Computed values

SrAuZn2Ge in I4mm was studied in HSE, where its electronic density of states near the Fermi level (within about 0.2 eV) equals 0.264 states/eV per atom. Tl2Al2O(PO4)2 in P-1 was studied in r²SCAN, where its electric field gradient (EFG) Vzz at thallium nuclei equals 11.0 ×10²¹ V/m², its electric field gradient asymmetry η at the thallium nucleus equals 0.99, its electric field gradient (EFG) Vzz at aluminum nuclei equals -2.81 ×10²¹ V/m², its electric field gradient asymmetry η at the aluminum nucleus equals 0.16, its magnitude of CQ(Al) equals 9.97 MHz and its highest-frequency Al NQR line equals 2.97 MHz. Within r2SCAN+rVV10, C14H12ClIN2O4 in P-1 is found to have a NN C–H separation of 1.08 Å, a NN C–O separation of 1.21 Å, a NN C–N separation of 1.33 Å, a N–N nearest-neighbor distance of 1.34 Å, a C–C nearest-neighbor distance of 1.39 Å and a NN C–Cl separation of 1.73 Å. Within r²SCAN, PuOF in P4/nmm (remark: without LO-TO splitting) is found to have a highest phonon wavenumber at q = 0 (without LO–TO splitting) of 492 1/cm.